Simulation summary

Formula; Space group; System; Method; Remark; Result
tetragonal CaIrIn5; P4/mmm; 193Ir Mössbauer parameters; DFT (r2SCAN); -; Ir isomer shift relative to Ir metal -0.60 mm/s
tetragonal Sr2MnSbO6; I4/m; -; r2SCAN+U; -; "C11 285 GPa; C12 89.5 GPa; C13 103 GPa; C33 200 GPa; C44 69.5 GPa; C66 104 GPa"
orthorhombic Ba4Pd4Te3Se; Imm2; -; DFT-PBEsol; -; average volume per atom 27.2 Å^3/atom
orthorhombic Sr4In3Ga; Pmm2; -; DFT (r2SCAN); -; "R(450 nm) 53 %; R(550 nm) 54 %; R(633 nm) 57 %; R(650 nm) 58 %"
cubic NbMnFeSn; F-43m; -; DFT (r2SCAN); -; "first-neighbor distance r(Fe–Sn) 2.72 Å; first-neighbor distance r(Mn–Sn) 2.72 Å; first-neighbor distance r(Nb–Mn) 2.72 Å"
triclinic MgHgSe2; P1; at 300 kelvin; r2SCAN+rVV10; -; "frequency at which the normalised accumulated lattice thermal conductivity reaches 50% 35 cm^-1; frequency at which the normalised accumulated lattice thermal conductivity reaches 90% 104 cm^-1"
rhombohedral GaRhF6; R-3; -; DFT (r2SCAN); -; "gallium electric field gradient (V_zz) -0.56 ×10²¹ V/m²; η of the EFG at Ga 0.00; Ga quadrupolar coupling magnitude 2.31 MHz; highest Ga NQR frequency 1.16 MHz; rhodium electric field gradient (V_zz) -0.017 ×10²¹ V/m²; η of the EFG at Rh 0.00"
tetragonal La2RhBi4; P-4m2; -; r2SCAN+rVV10; -; "hyperbolic bandwidth 0.00 eV; avg. Im ε_inter for λ from 800 to 2500 nm 42"
tetragonal Ti4Mn3Cu; P4/mmm; -; r2SCAN with spin–orbit coupling; -; "Cu orbital moment for magnetization along the c axis -0.001 Bohr magnetons; Cu orbital moment for magnetization along the a axis 0.002 Bohr magnetons"
monoclinic HfZrS3Se; Cm; -; HSE06+D3(BJ); doubtful: it includes the strain energy of another functional's geometry; formation energy per atom -1.77 eV/atom
monoclinic Gd4Te3Se4; C2/m; -; hybrid DFT (HSE06); -; calculated energy gap 2.12 eV
rhombohedral HgWS2; R3m; -; r2SCAN+rVV10; -; formation energy per atom -0.66 eV/atom